Sc2Au4ZnGa (space group R-3m), (11-20) surface, 11.5 Å film
functional: r2SCAN+SOC
remark: doubtful: it includes the strain energy of another functional's geometry
surface formation energy: 1.0 J/m²

Sb2P4O13 (space group C2/c)
functional: r2SCAN+rVV10
distance between the nearest phosphorus and oxygen atoms: 1.47 Å
distance between the nearest antimony and oxygen atoms: 2.04 Å